formula; symmetry; system; theory; remark; highest Γ-point phonon frequency [cm^-1]
Ti2SiGeO8; I-4m2; on the lattice of Hf2SiGeO8; PBEsol; without LO-TO splitting; 874
tetragonal AuGaTe₂; I4̄2d; at the lattice parameters of AuAlTe₂; rev-vdW-DF2; without LO-TO splitting; 184
monoclinic ordered BaGe₀.₅Si₁.₅O₅; P2₁; -; r2SCAN; without LO-TO splitting; 1142
tetragonal AgTaF₆; P4₂/mcm; -; r2SCAN; "has imaginary modes; without LO-TO splitting"; 692
cubic TiIrPdCu; F4̄3m; -; PBEsol; without LO-TO splitting; 237
tetragonal ordered Hf₀.₅Ti₀.₅O₂; I4₁md; -; PBEsol; without LO-TO splitting; 798
TaAg2Cu3; P4mm; at 4 GPa; HSE06; without LO-TO splitting; 223
orthorhombic SrGeS₂; Pmc2₁; -; r2SCAN; without LO-TO splitting; 378
BaZnOS; P63mc; -; PBEsol; without LO-TO splitting; 591
rhombohedral AlCl₃; R3̄; -; vdW-DF2; without LO-TO splitting; 406
trigonal BaRhAsO₆; P312; -; SevenNet-0+D3(BJ) (machine-learned potential); without LO-TO splitting; 626
orthorhombic ordered Sn₀.₅Ge₀.₂Si₀.₃; Imm2; (100) in-plane biaxial strain of -1.6%; PBEsol; without LO-TO splitting; 407
Co3Cu; I4/mmm; -; HSE06; without LO-TO splitting; 257
monoclinic CsRbZnBr₄; P2₁/m; -; r²SCAN+rVV10; without LO-TO splitting; 230
rhombohedral HfSnPtSe₆; R3; (0001) in-plane biaxial strain of -1.2%; HSE06+D3(BJ); without LO-TO splitting; 247
rhombohedral FeIn(BO₃)₂; R3̄; -; r²SCAN+U; without LO-TO splitting; 1236
trigonal ordered In₀.₅Al₀.₅WO₄; P3̄m1; -; r²SCAN+U; "has imaginary modes; without LO-TO splitting"; 1043
orthorhombic Pd₄Si; Cmmm; -; HSE06; without LO-TO splitting; 361
CdS2O7; P21/c; -; r2SCAN; without LO-TO splitting; 1320
orthorhombic CaTm₂S₄; Pnma; -; r2SCAN; without LO-TO splitting; 332
In3As2; R-3m; -; HSE06; without LO-TO splitting; 152
Y2O; P63mc; -; PBEsol; without LO-TO splitting; 332
monoclinic InAlSe₃; Cc; -; PBEsol; without LO-TO splitting; 397
MnNi7; Fm-3m; -; HSE03; without LO-TO splitting; 303
monoclinic Gd₂Si₂O₇; C2/m; -; r2SCAN; without LO-TO splitting; 1065
hexagonal CsZnP; P6₃/mmc; -; PBEsol; without LO-TO splitting; 315
rhombohedral H₄MnP₃NS₆; R3; -; PBEsol; without LO-TO splitting; 3268
orthorhombic NbCr₂C₂N; Amm2; at the lattice parameters of NbW₂C₂N; PET-OMat-S (machine-learned potential); without LO-TO splitting; 531
hexagonal Ti₂RhPtPb₂; P6̄m2; -; HSE06; without LO-TO splitting; 253
FeCu2Al4; I4/mmm; -; r2SCAN; without LO-TO splitting; 388
Sr3Al2As4; C2/c; +0.75% biaxial strain in the (100) plane; r2SCAN; without LO-TO splitting; 343
trigonal W₂MoTe₂Se₄; P3m1; -; r²SCAN+rVV10; without LO-TO splitting; 303